DFT results

crystal & symmetry & case & functional & remark & result \\
\hline
SrMgB2O5 & P2_1/c, No. 14 & Sr vacancy (VSr), in the growth that favours it most & r2SCAN with HSE06 band edges & further charges may be stable & formation energy with the Fermi level at midgap 1.14 eV \\
TaON (1 0 0) & C2/m, No. 12 & outermost layer N, subsurface Ta & DFT-r2SCAN & - & surface formation energy 1.15 J/m2 \\
YbClF & P4/nmm & at 300 K & DFT-r2SCAN & - & median mean free path of heat-carrying phonons 12 nm; median velocity of the phonons responsible for heat conduction 2.0 km/s; median τ of heat-carrying phonons 6.7 ps \\
Bi6AuO12 & R-3, No. 148 & - & DFT-r2SCAN & - & bismuth 6s occupation number per atom 1.7; centre of gravity of the occupied Bi 6s states with respect to the Fermi energy -8.28 eV; bismuth 6p occupation number per atom 1.3; centre of gravity of the occupied Bi 6p states with respect to the Fermi energy -3.76 eV; gold 5d occupation number per atom 8.2; centre of gravity of the occupied Au 5d states with respect to the Fermi energy -5.59 eV \\